First-principles data

Sc<sub>6</sub>TaVO<sub>2</sub> [Fm-3m]
functional: r²SCAN
unit cell volume: 694.2 Å³
number of formula units Z: 4

Hf<sub>5</sub>ZrC<sub>4</sub>N<sub>2</sub> [C2/m]
functional: r²SCAN
volume of the unit cell (24 atoms): 294.2 Å³

cubic ScLaO<sub>3</sub>
functional: GGA-PBE
unit-cell volume: 67.72 Å³
number of atoms in the cell: 5

SrAg<sub>3</sub>Si<sub>2</sub> [P6/mmm]
functional: revTPSS
unit-cell volume: 117.4 Å³
number of atoms in the cell: 6

LiInAs [P-3m1]
functional: PBEsol+D3(BJ)
volume of the unit cell: 129.7 Å³
number of atoms in the cell: 6

NbMoO5 [Amm2]
functional: SevenNet-0 (machine-learned potential)
unit-cell volume (14 atoms): 198.9 Å³
volume per atom: 14.21 Å³

Sc<sub>2</sub>SbSe [P4/mmm]
functional: r²SCAN
unit cell volume (Z = 1): 92.28 Å³

Tl<sub>4</sub>PoBr<sub>2</sub> [I-42d]
functional: r²SCAN+rVV10
cell volume (28 atoms): 960.1 Å³